Computed values

La3SrTe4 [Pm-3m]
functional: DFT (r2SCAN)
width of the hyperbolic range of photon energy: 0.00 eV
chroma C*: 25
lightness L*: 39
redness a*: 22
yellowness b*: -11
least plasma energy over polarisations: 4.22 eV

Ag4Bi2O5 [Pnna], at 300 K
functional: DFT (r2SCAN)
lattice thermal conductivity within one 100 nm grain (a): 1.1 W/(m K)
lattice thermal conductivity within one 100 nm grain (b): 0.70 W/(m K)
lattice thermal conductivity within one 100 nm grain (c): 0.71 W/(m K)

AuPd6Ti [P4/mmm]
functional: DFT (r2SCAN)
mean Bader charge (Ti): 1.61 e
mean Bader charge (Pd): -0.24 e
mean Bader charge (Au): -0.20 e

Ca2Se3Y [P-3m1]
functional: r2SCAN+rVV10
bulk modulus: 64 GPa